Simulation summary

Compound; Symmetry; Case; experimental value; Method; Result
Fe2Co3Ir7; Cmmm; -; -; PBEsol+DMFT; Sommerfeld coefficient 82.56 mJ/(mol K²)
Ti₂FeCo₂; Immm, orthorhombic; +2% uniaxial strain along [001], other dimensions held; -; PBEsol+DMFT; Sommerfeld coefficient 38.975 mJ/(mol K²)
Ca₂LaNi; Cmcm, orthorhombic; -; -; r²SCAN; "formation energy relative to the convex hull 53 meV/atom; cohesive energy per atom 3.27 eV per atom; total DOS at the Fermi energy 0.98 per eV per atom; bare Sommerfeld coefficient 9.20 mJ/(mol K²); mass per unit volume 3.67 g/cc"
MgZr₆Te₂; P6̄2m, hexagonal; -; -; r²SCAN; "formation energy relative to the convex hull 87 meV/atom; cohesive energy per atom 4.91 eV per atom; total DOS at the Fermi energy 0.41 per eV per atom; bare Sommerfeld coefficient 8.64 mJ/(mol K²); mass per unit volume 6.75 g/cc; formation enthalpy with spin-orbit coupling -0.422 eV per atom"
Ca3Pt4As4; Pmmm; -; -; r²SCAN; "formation energy relative to the convex hull 52 meV/atom; cohesive energy per atom 4.67 eV per atom; total DOS at the Fermi energy 0.47 per eV per atom; bare Sommerfeld coefficient 12.2 mJ/(mol K²); mass per unit volume 9.04 g/cc; formation enthalpy with spin-orbit coupling -0.968 eV per atom"
VPd; Pmma, orthorhombic; +1.5% uniaxial strain along [100]; -; PBEsol+DMFT; Sommerfeld coefficient 9.352 mJ/(mol K²)
Hf₂Rh₂Zn; Immm, orthorhombic; on the lattice of Hf2Co2Zn; -; PBEsol+DMFT; Sommerfeld coefficient 9.755 mJ/(mol K²)
CaSc5In6; Immm; -; -; r²SCAN; "formation energy relative to the convex hull 62 meV/atom; cohesive energy per atom 3.55 eV per atom; total DOS at the Fermi energy 0.53 per eV per atom; bare Sommerfeld coefficient 15.0 mJ/(mol K²); mass per unit volume 5.71 g/cc"
AgAlTe₂; Pmn2₁, orthorhombic; -; -; r2SCAN+rVV10; "CV at 50 K 45.6 J/(mol K); CV at 100 K 71.2 J/(mol K); CV at 200 K 89.2 J/(mol K); CV at 298 K 94.4 J/(mol K); CV at 600 K 98.4 J/(mol K); CV at 1000 K 99.2 J/(mol K)"
EuGa; C2/m, monoclinic; -; -; r²SCAN; "formation energy relative to the convex hull 0.0 meV/atom; cohesive energy per atom 3.06 eV per atom; total DOS at the Fermi energy 0.75 per eV per atom; bare Sommerfeld coefficient 3.54 mJ/(mol K²); mass per unit volume 7.13 g/cc"
La₂Ir₃RhGe₄; P4̄m2, tetragonal; at 20 GPa; -; PBEsol+DMFT; Sommerfeld coefficient 14.31 mJ/(mol K²)
Ni3PtCu3; R3m; -; -; PBEsol+DMFT; Sommerfeld coefficient 49.763 mJ/(mol K²)
PtTi; P213; -; -; PBEsol+DMFT; Sommerfeld coefficient 8.690 mJ/(mol K²)
TiFeP; Pnma, orthorhombic; -; -; r²SCAN; "formation energy relative to the convex hull 16 meV/atom; cohesive energy per atom 5.23 eV per atom; total DOS at the Fermi energy 0.58 per eV per atom; bare Sommerfeld coefficient 4.08 mJ/(mol K²); mass per unit volume 5.93 g/cc"
Y₃FeSb; Pm3̄m, cubic; -; -; PBEsol+DMFT; Sommerfeld coefficient 13.995 mJ/(mol K²)
Zr3Ir2; P-3m1; -; -; r²SCAN; "formation energy relative to the convex hull 51 meV/atom; cohesive energy per atom 7.07 eV per atom; total DOS at the Fermi energy 0.58 per eV per atom; bare Sommerfeld coefficient 6.85 mJ/(mol K²); mass per unit volume 10.67 g/cc; formation enthalpy with spin-orbit coupling -0.803 eV per atom"
BaMg₂FeH₈; P3̄m1, trigonal; -; -; r²SCAN; "lattice vibrational entropy at 50 K 11 J/(mol K); lattice vibrational entropy at 100 K 40 J/(mol K); lattice vibrational entropy at 200 K 95 J/(mol K); lattice vibrational entropy at 298 K 143 J/(mol K); lattice vibrational entropy at 600 K 270 J/(mol K); lattice vibrational entropy at 1000 K 394 J/(mol K)"
ScHfSi₄; Amm2, orthorhombic; -; -; r²SCAN; "formation energy relative to the convex hull 22 meV/atom; cohesive energy per atom 5.40 eV per atom; total DOS at the Fermi energy 0.25 per eV per atom; bare Sommerfeld coefficient 3.48 mJ/(mol K²); mass per unit volume 5.64 g/cc; formation enthalpy with spin-orbit coupling -0.553 eV per atom"
LiDyP4O12; C2/c; -; -; r²SCAN; "CV at 50 K 41 J/(mol K); CV at 100 K 108 J/(mol K); CV at 200 K 212 J/(mol K); CV at 298 K 279 J/(mol K); CV at 600 K 380 J/(mol K); CV at 1000 K 419 J/(mol K)"
CuSbF6; P-31c; -; -; r²SCAN; "formation energy relative to the convex hull 62 meV/atom; cohesive energy per atom 3.64 eV per atom; total DOS at the Fermi energy 0.12 per eV per atom; bare Sommerfeld coefficient 2.32 mJ/(mol K²); mass per unit volume 4.42 g/cc; formation enthalpy with spin-orbit coupling -2.171 eV per atom"
Sr₄LaMn₅O₁₃; P2/m, monoclinic; -; -; r2SCAN+U; "formation energy relative to the convex hull 41 meV/atom; total DOS at the Fermi energy 0.06 per eV per atom; bare Sommerfeld coefficient 3.2 mJ/(mol K²); mass per unit volume 5.59 g/cc"
Ti2GaAl; P4/mmm; -; -; r²SCAN; "formation energy relative to the convex hull 11 meV/atom; cohesive energy per atom 4.44 eV per atom; total DOS at the Fermi energy 0.70 per eV per atom; bare Sommerfeld coefficient 6.64 mJ/(mol K²); mass per unit volume 5.07 g/cc"
Ag₂MnGeTe₄; I4̄2m, tetragonal; -; -; r2SCAN+rVV10; "CV at 50 K 98.4 J/(mol K); CV at 100 K 155.2 J/(mol K); CV at 200 K 186.4 J/(mol K); CV at 298 K 193.6 J/(mol K); CV at 600 K 197.6 J/(mol K); CV at 1000 K 199.2 J/(mol K)"
Hg₃PaS₂Cl₆; C2/m, monoclinic; -; -; r2SCAN+rVV10; "formation energy relative to the convex hull 55 meV/atom; cohesive energy per atom 3.16 eV per atom; total DOS at the Fermi energy 0.27 per eV per atom; bare Sommerfeld coefficient 7.6 mJ/(mol K²); mass per unit volume 5.58 g/cc; formation enthalpy with spin-orbit coupling -1.227 eV per atom"
(101̄1)-oriented B35 FeGe surface; -; 7.7 Å film; -; PBEsol+DMFT; Sommerfeld coefficient 32.38 mJ/(mol K²)
Ca2PtRhSi2; P-4m2; 1 + 1 superlattice; -; PBEsol+DMFT; Sommerfeld coefficient 6.186 mJ/(mol K²)
Co₂GaGe; Fm3̄m, cubic; -; -; r²SCAN; "formation energy relative to the convex hull 87 meV/atom; cohesive energy per atom 4.10 eV per atom; total DOS at the Fermi energy 0.31 per eV per atom; bare Sommerfeld coefficient 2.92 mJ/(mol K²); mass per unit volume 9.17 g/cc"
Ir₈PdZnB₆; Pmmm, orthorhombic; -; -; r²SCAN; "formation energy relative to the convex hull 49 meV/atom; cohesive energy per atom 6.48 eV per atom; total DOS at the Fermi energy 0.38 per eV per atom; bare Sommerfeld coefficient 14.4 mJ/(mol K²); mass per unit volume 15.89 g/cc; formation enthalpy with spin-orbit coupling -0.231 eV per atom"
Co₂CuIn₂; I4/mmm, tetragonal; -2.4% uniaxial strain along [100]; -; PBEsol+DMFT; Sommerfeld coefficient 85.50 mJ/(mol K²)
Sr2Pd4Ga3Si; P-4m2; -; -; r²SCAN; "formation energy relative to the convex hull 38 meV/atom; cohesive energy per atom 4.05 eV per atom; total DOS at the Fermi energy 0.46 per eV per atom; bare Sommerfeld coefficient 10.8 mJ/(mol K²); mass per unit volume 7.10 g/cc"
RePtMo₂S₈; P6̄m2, hexagonal; -; -; PBEsol+DMFT; Sommerfeld coefficient 18.86 mJ/(mol K²)
P; Imma, orthorhombic; -; "P (phase not stated): cohesive energy = 315 kJ/mol (heat of atomization); P (white, I-43m): density = 1.828 g/cm³ (293 K)"; r²SCAN; "formation energy relative to the convex hull 116 meV/atom; cohesive energy per atom 3.29 eV per atom; total DOS at the Fermi energy 0.07 per eV per atom; bare Sommerfeld coefficient 0.17 mJ/(mol K²); mass per unit volume 3.21 g/cc"